Calculated properties

Crystal  Method  Interfacial energy [J m-2]
Si (100) with a NbB2 overlayer  r²SCAN  1.61
diamond (110) with a TiGa3 overlayer  r²SCAN  3.41
ZnO (000-1) with a VPt3 overlayer  r²SCAN  1.19
ZrW2 on H-terminated diamond(111)  r²SCAN  1.89
Ag on AlP(001)  r²SCAN  1.20
ZrNi3 on SiGe(001)  r²SCAN  0.33
Be on BeTe(110)  r²SCAN  2.00
c-BN (110) with an IrSn overlayer  r²SCAN  3.62
GaN (0001) with a Pt3Ga overlayer  r²SCAN  0.79
AlGaAs2 (110) with a PdGa5 overlayer  r²SCAN  0.62
AlGaAs2 (110) with an ErPt2 overlayer  r²SCAN  0.47
Ti5Si3 on InGaP2(001)  r²SCAN  0.253
GaP (100) with a Pt overlayer  r²SCAN  -0.67
Cu on GaAs(110)  r²SCAN  1.10
HfMo2 on AlGaSb2(001)  r²SCAN  0.78
ZnO (10-10) with a LaC2 overlayer  r²SCAN  -1.65